Calculated properties

DFT (r2SCAN) predicts that Pb4LaSb3O13 in R3m has a nearest-neighbour Sb–O distance of 1.94 Å, a nearest-neighbour Pb–O distance of 2.27 Å and a nearest-neighbour La–O distance of 2.38 Å.